Calculated properties

Ho4Se (Pbcm) | a learned potential, on slabs that it relaxed and DFT didn't | weighted surface energy ⟨γ⟩ from the Wulff construction (slabs optimised with an ML potential, not with DFT) 0.91 J m-2 | area fraction of the dominant facet family in the Wulff shape (MLIP-relaxed slabs, no DFT relaxation) 42 % | equilibrium morphology flatness from MLFF-optimised slabs without DFT re-optimisation 1.43 | elongation of the Wulff polyhedron based on surface slabs relaxed by a machine-learned force field instead of DFT 1.04 | sphericity of the equilibrium crystal shape from slabs relaxed with a machine-learning potential rather than DFT 0.86